Computed values

## Li4SeO5 [C2/c], substitutional Fe on the Li site, Wyckoff position 8f (0.2, 0.34, 0.15), at the chemical potential limit most favorable to the defect
r2SCAN with HSE06 band edges results
remark: further charges may be stable
E_form at the VBM (q = +1): 0.42 eV
E_form at the VBM (q = 0): 3.90 eV
E_form at the VBM (q = -1): 6.96 eV

## Nb2MgO6 [Pbcn], substitutional Pm on the Mg site, growth conditions giving the lowest defect formation energy
r2SCAN with HSE06 band edges results
remark: further charges may be stable
E_form at the VBM (q = +1): -2.71 eV
E_form at the VBM (q = 0): 1.64 eV

## Ag2Ga2Te3Se [C2], Se vacancy, in the growth that favours it most
r2SCAN+rVV10 with HSE06 band edges results
E_form at the VBM (q = +2): 1.73 eV
E_form at the VBM (q = +1): 2.55 eV
E_form at the VBM (q = 0): 1.94 eV
E_form at the VBM (q = -1): 2.41 eV
E_form at the VBM (q = -2): 3.50 eV

## ZnCu2SiTeS3 [Cm], S on the Te site, growth conditions giving the lowest defect formation energy
r2SCAN with HSE06 band edges results
remark: Its formation energy is below zero at every Fermi level, so either the crystal takes up this defect in bulk, or a competing phase that would limit it isn't listed
E_form at the VBM (q = 0): -0.14 eV

## SbAsSe3 [Pnma], substitutional F on the Se site, 4c site (0.17, 0.25, 0.97), most favorable growth conditions for this defect
r2SCAN+rVV10 with HSE06 band edges results
E_form at the VBM (q = +1): 0.07 eV
E_form at the VBM (q = -1): 1.65 eV

## CoBO3 [R-3c], interstitial O, atomic chemical potentials pinned by the products of host decomposition
r2SCAN with HSE06 band edges results
remark: further charges may be stable
E_form at the VBM (q = 0): 4.47 eV
E_form at the VBM (q = -2): 11.14 eV

## LaCO [C2/m], substitutional Cl on the O site, growth conditions giving the lowest defect formation energy
r2SCAN with HSE06 band edges results
E_form at the VBM (q = +1): -1.45 eV

## yavapaiite-type BaGeP2O8, vacancy on the O sublattice, Wyckoff 4i, x = 0.32, y = 0, z = 0.88, growth conditions giving the defect its lowest formation energy
r2SCAN with HSE06 band edges results
remark: further charges may be stable
E_form at the VBM (q = +2): -3.70 eV
E_form at the VBM (q = +1): -0.66 eV
E_form at the VBM (q = 0): 1.70 eV

## HgMg2Se3 [Cc], substitutional La on the Hg site, growth conditions giving the lowest defect formation energy
r2SCAN+rVV10 with HSE06 band edges results
remark: further charges may be stable
E_form at the VBM (q = +1): 0.18 eV
E_form at the VBM (q = -1): 4.60 eV

## Ca3Ge2As4 [P2_1/c], H interstitial, growth conditions giving the lowest defect formation energy
r2SCAN with HSE06 band edges results
remark: further charges may be stable
E_form at the VBM (q = +1): 0.77 eV
E_form at the VBM (q = -1): 2.48 eV

## ThSrRb2S4 [P2/m], Rb on the Sr site, growth conditions giving the lowest defect formation energy
r2SCAN+rVV10 with HSE06 band edges results
remark: further charges may be stable
E_form at the VBM (q = +1): 1.52 eV
E_form at the VBM (q = 0): 1.39 eV
E_form at the VBM (q = -1): 2.20 eV

## TlLuTe2 [R-3m], Tl vacancy, in the growth that favours it most
r2SCAN+rVV10 with HSE06 band edges results
remark: Its formation energy is below zero at every Fermi level, so either the crystal takes up this defect in bulk, or a competing phase that would limit it isn't listed
E_form at the VBM (q = 0): -0.30 eV
E_form at the VBM (q = -1): -0.29 eV

## HgLiCsS2 [Cmme], interstitial S, growth conditions giving the lowest defect formation energy
r2SCAN+rVV10 with HSE06 band edges results
E_form at the VBM (q = +2): 0.04 eV
E_form at the VBM (q = +1): 0.38 eV
E_form at the VBM (q = 0): 0.97 eV
E_form at the VBM (q = -1): 3.93 eV
E_form at the VBM (q = -2): 6.51 eV

## RhSF [P3m1], substitutional Cl on the S site, growth conditions giving the lowest defect formation energy
r2SCAN+rVV10 with HSE06 band edges results
E_form at the VBM (q = 0): 1.27 eV
E_form at the VBM (q = -1): 3.05 eV